Computed values

Q: What does r2SCAN+rVV10 with HSE06 band edges give for an interstitial hydrogen atom in cubic PaRbS₃ [Pm3̄m, #221] (at the chemical potential limit most favorable to the defect)?
A: The E_f(q = +1, E_F = E_VBM) is 0.18 eV, the E_f(q = 0, E_F = E_VBM) is 1.79 eV and the E_f(q = -1, E_F = E_VBM) is 3.43 eV.

Q: What does r2SCAN give for La2GaAl7 [P4mm]?
A: The CIELAB lightness L* is 81, the a* coordinate in CIELAB color space is 3, the CIELAB b* is -2 and the CIE 1976 a,b chroma is 3.

Task: estimate the r2SCAN result for Ca2PdAu3Ga4 [P-4m2].
Answer: Ca 3d partial density of states at the Fermi level per eV per Ca atom 0.39, Pd 4d partial density of states at the Fermi level per eV per Pd atom 0.26, Au 5d partial density of states at the Fermi level per eV per Au atom 0.10, Ga 4s partial density of states at the Fermi level per eV per Ga atom 0.046 and Ga 4p partial density of states at the Fermi level per eV per Ga atom 0.51

Task: estimate the r2SCAN + spin-orbit coupling result for Fe5NiPt6 [Cmmm].
Answer: spin-only magnetisation 1.38 T

Q: What does r2SCAN+rVV10 give for scandium substituting for calcium in orthorhombic Pd₂Ca₂Si [Fdd2, #43] (1/12 substitution)?
A: The electronic DOS in a window of about ±0.4 eV centered on the Fermi energy is 0.447 states/eV per atom.

Q: What does r2SCAN+rVV10 give for monoclinic MgTlRbI₄ [P2₁/m, #11]?
A: The V_zz(Rb) is -1.45 ×10²¹ V/m², the EFG asymmetry (Rb) is 0.21, the Rb NQCC (absolute value) is 4.69 MHz, the highest nuclear quadrupole resonance frequency of rubidium is 2.36 MHz, the V_zz(Tl) is 7.02 ×10²¹ V/m² and the EFG asymmetry (Tl) is 0.54.

Task: estimate the r2SCAN result for nitrogen substituting for phosphorus (site 5 of 6) in monoclinic ordered Ta₀.₂₅Nb₀.₇₅As₀.₂₅P₀.₇₅ [Cm, #8] (1/12 substitution).
Answer: electronic DOS in a window of about ±0.4 eV centered on the Fermi energy 0.214 states/eV per atom

Task: estimate the LDA result for tetragonal SnCdNa₂S₄ [I4̄, #82] (remark: doubtful: it includes the strain energy of another functional's geometry).
Answer: enthalpy of formation -0.84 eV per atom

Task: estimate the r2SCAN+rVV10 result for fluorite-type SrCl2 [Fm-3m].
Answer: modulus of rigidity 15.7 GPa, Young modulus 41.7 GPa, negative ratio of transverse to axial strain 0.33, D_calc 3.14 g/cc, hydrostatic bulk modulus 39.8 GPa and Ranganathan–Ostoja-Starzewski anisotropy index 1.3
In experiments on it, the shear modulus is 14.41 GPa (fluorite, 298 K, Hill average of single-crystal constants, Brillouin scattering elastic constants), the Poisson's ratio is 0.313 (fluorite, single crystal, 300 K, isotropic Hill average from single-crystal elastic constants, ultrasonic pulse), the density is 3.052 g/cm³ (fluorite, 300 K, X-ray) and the bulk modulus is 37.88 GPa (fluorite, single crystal, 300 K, adiabatic, resonance).

Q: What does PET-OMAD-S+D3(BJ) (machine-learned potential) give for monoclinic ordered PtBr₀.₅Cl₂.₅I [Cm, #8]?
A: The mean atomic volume is 23.3 Å3/atom.

Q: What does r2SCAN give for tetragonal SrLiAs [P4/nmm, #129] (remark: doubtful)?
A: The electron band mass is 0.25 m0.

Q: What does r2SCAN give for monoclinic Al₂ZnPd₈ [C2/m, #12]?
A: The resistivity–mean free path product along the worst axis is 15.0 ×10⁻¹⁶ Ω m².

Task: estimate the r2SCAN+U result for tetragonal CdAg₂O₄ [I4₁/amd, #141].
Answer: theoretical electronic band gap 0.82 eV

Q: What does HSE06 give for SnHfSiGeO7 [P1]?
A: The mean atomic volume is 13.2 Å3/atom.

Q: What does r2SCAN give for Li4MgReO6 [C2]?
A: The hull distance is 24 meV/atom, the atomization energy per atom is 4.95 eV per atom, the D_calc is 5.18 g/cc and the formation energy E_f calculated with spin–orbit coupling (SOC) is -2.227 eV per atom.

Task: estimate the r2SCAN result for hexagonal SnNb₄C₂S [P6̄m2, #187].
Answer: V_zz(Sn) -27.0 ×10²¹ V/m², EFG asymmetry (Sn) 0.00, V_zz(C) 0.40 ×10²¹ V/m², EFG asymmetry (C) 0.00, V_zz(S) 3.05 ×10²¹ V/m² and EFG asymmetry (S) 0.00